DFT results

| crystal | symmetry | theory | remark | energy at which direct absorption first reaches 1 per micrometre [eV] | computed absorption onset relative to the band gap [eV] | energy at which direct absorption first reaches 10 per micrometre [eV] | direct absorption coefficient at 589 nm [per μm] | ideal solar cell efficiency for a 0.5 μm thick absorber with direct absorption only [%] |
|---|---|---|---|---|---|---|---|---|
| TlFr₄Cl₅ | I4 | r2SCAN+rVV10 shifted to the HSE06 gap | - | 5.15 | 0.03 | 5.15 | 0.00 | 0.0 |
| Am₂CaRa₃O₉ | P3̄m1 | r2SCAN shifted to the HSE06 gap | - | 3.12 | 0.14 | 3.99 | 0.00 | 2.2 |
| InBiK₂O₄ | P2/m | r2SCAN shifted to the HSE06 gap | - | 3.46 | 0.78 | 3.95 | 0.00 | 1.2 |
| AlSBr | C2/m | r2SCAN+rVV10 shifted to the HSE06 gap | - | 5.00 | 0.72 | 5.76 | 0.00 | 0.0 |
| C₁₇H₁₆N₂O | P1 | r2SCAN+rVV10 shifted to the HSE06 gap | - | 5.07 | 0.21 | 5.27 | 0.00 | 0.0 |
| CaGeF₆ | R3̄ | r2SCAN shifted to the HSE06 gap | - | 9.39 | 0.40 | 9.72 | 0.00 | 0.0 |
| NiLaCsBr₆ | P312 | r2SCAN+U+rVV10 shifted to the HSE06 gap | - | 4.10 | 0.19 | 4.17 | 0.00 | 0.0 |
| C₁₈H₂₆ | P1̄ | r2SCAN+rVV10 shifted to the HSE06 gap | - | 3.87 | 0.11 | 5.10 | 0.00 | 0.1 |
| BeMgTe₂ | P4̄m2 | r2SCAN+rVV10 shifted to the HSE06 gap | - | 3.34 | 0.41 | 4.25 | 0.00 | 2.3 |
| PbAs₂O₆ | P3̄1m | r2SCAN shifted to the HSE06 gap | - | 4.28 | 0.42 | 5.07 | 0.00 | 0.0 |
| LiVH4P4O14 | P-1 | r2SCAN+U+rVV10 shifted to the HSE06 gap | - | 5.42 | 1.82 | 5.56 | 0.00 | 0.0 |
| CdK₃Cs₃Cl₈ | R3̄m | r2SCAN+rVV10 shifted to the HSE06 gap | - | 5.56 | 0.20 | 6.32 | 0.00 | 0.0 |
| HoOHS | P2₁/m | r2SCAN shifted to the HSE06 gap | 4f levels left out | 4.32 | 0.63 | 4.66 | 0.00 | 0.0 |
| CaPF₇ | P1̄ | r2SCAN shifted to the HSE06 gap | - | 10.02 | 0.25 | 10.90 | 0.00 | 0.0 |
| Na₂KCsS₂ | P4mm | r2SCAN+rVV10 shifted to the HSE06 gap | - | 3.51 | 0.13 | 4.27 | 0.00 | 1.1 |
| Na6Sn2S7 | C2/c | r2SCAN shifted to the HSE06 gap | - | 3.30 | 0.09 | 3.82 | 0.00 | 2.3 |